Computed values

Within r2SCAN meta-GGA, Ca3SbN (space group Pm-3m) (at 300 K) is found to have a third-order force as a percentage of the second-order force for classical thermal displacements of 14, a % of heat-carrying phonon scattering from 4ph processes of 12 and a Wigner coherence term as a percentage of total κL of 5.